Crystal	Symmetry	System	Method	Remark	Result
K2IrF6	P-3m1	-	r²SCAN	-	isochoric heat capacity (50 K) 63.0 J/(mol K); isochoric heat capacity (100 K) 120.6 J/(mol K); isochoric heat capacity (200 K) 173.7 J/(mol K); isochoric heat capacity (298 K) 196.2 J/(mol K); isochoric heat capacity (600 K) 216.0 J/(mol K); isochoric heat capacity (1000 K) 221.4 J/(mol K)
Ni2RuZnN	P4/mmm	-	r²SCAN	-	energy above hull 60 meV/atom; cohesive energy 4.45 eV/atom; states at Fermi level 0.49 per eV per atom; unenhanced Sommerfeld coefficient 5.80 mJ/(mol K²); density 8.89 g/cm³
Zr3InS	C2/m	-	r²SCAN	-	energy above hull 54 meV/atom; cohesive energy 5.40 eV/atom; states at Fermi level 0.48 per eV per atom; unenhanced Sommerfeld coefficient 5.65 mJ/(mol K²); density 6.61 g/cm³
a-Al25Ti7.3La6.2O61.5	-	-	r2SCAN+rVV10	a learned potential made the glass	vibrational entropy at 300 K 1.92 k_B per atom; zero-point energy 81.8 meV/atom
Cr7Ga3	C2/m	+4.5% uniaxial strain along [010]	PBEsol+DMFT	-	electronic heat capacity coefficient γ 54.11 mJ/(mol K²)
GaNbO2	P-6m2	-	PET-MAD, harmonic, on a structure that the potential relaxed and DFT didn't	-	ratio of the lowest phonon gap's upper edge to its lower (1 if there is no gap) by a learned potential 1.14; zero-point energy by a learned potential 62.6 meV per atom; vibrational entropy at 298 K by a learned potential 84.4 J/(mol K)
YGa4	P21/m	-	r²SCAN	-	energy above hull 2 meV/atom; cohesive energy 3.57 eV/atom; states at Fermi level 0.23 per eV per atom; unenhanced Sommerfeld coefficient 2.75 mJ/(mol K²); density 6.23 g/cm³
Rb2TcF6	P-3m1	-	r²SCAN	-	isochoric heat capacity (50 K) 68.4 J/(mol K); isochoric heat capacity (100 K) 121.5 J/(mol K); isochoric heat capacity (200 K) 171.9 J/(mol K); isochoric heat capacity (298 K) 194.4 J/(mol K); isochoric heat capacity (600 K) 215.1 J/(mol K); isochoric heat capacity (1000 K) 221.4 J/(mol K)
LaRh2IrAl4	R-3m	-	r²SCAN	-	energy above hull 98 meV/atom; cohesive energy 5.46 eV/atom; states at Fermi level 0.35 per eV per atom; unenhanced Sommerfeld coefficient 6.48 mJ/(mol K²); density 7.64 g/cm³; formation energy with spin-orbit coupling -0.913 eV/atom
Mg4NiGa	C2/c	-	r²SCAN	-	energy above hull 71 meV/atom; cohesive energy 2.51 eV/atom; states at Fermi level 0.36 per eV per atom; unenhanced Sommerfeld coefficient 5.16 mJ/(mol K²); density 3.31 g/cm³
MgRh2SnO6	R3	-	r²SCAN	-	vibrational entropy (50 K) 6 J/(mol K); vibrational entropy (100 K) 29 J/(mol K); vibrational entropy (200 K) 94 J/(mol K); vibrational entropy (298 K) 157 J/(mol K); vibrational entropy (600 K) 304 J/(mol K); vibrational entropy (1000 K) 424 J/(mol K)
Nb12PtGa3	Pmmm	-	r²SCAN	-	energy above hull 29 meV/atom; cohesive energy 6.02 eV/atom; states at Fermi level 1.14 per eV per atom; unenhanced Sommerfeld coefficient 43.2 mJ/(mol K²); density 9.16 g/cm³; formation energy with spin-orbit coupling -0.311 eV/atom
CoRh3Al4	P4/mmm	-	r²SCAN	-	energy above hull 2 meV/atom; cohesive energy 5.43 eV/atom; states at Fermi level 0.23 per eV per atom; unenhanced Sommerfeld coefficient 4.40 mJ/(mol K²); density 7.73 g/cm³
Zr2BBi	P63/mmc	-	r²SCAN	-	energy above hull 73 meV/atom; cohesive energy 5.60 eV/atom; states at Fermi level 0.51 per eV per atom; unenhanced Sommerfeld coefficient 4.84 mJ/(mol K²); density 8.39 g/cm³; formation energy with spin-orbit coupling -0.626 eV/atom
perovskite TmNiO3	Pnma	-	r2SCAN+U	-	energy above hull 0.0 meV/atom; states at Fermi level 0.13 per eV per atom; unenhanced Sommerfeld coefficient 1.45 mJ/(mol K²); density 8.90 g/cm³; net moment without 4f moments 1 μB per formula unit
Eu5V3O7S6	Pmmn	-	r²SCAN	-	energy above hull 20 meV/atom; cohesive energy 5.44 eV/atom; states at Fermi level 0.89 per eV per atom; unenhanced Sommerfeld coefficient 43.9 mJ/(mol K²); density 6.11 g/cm³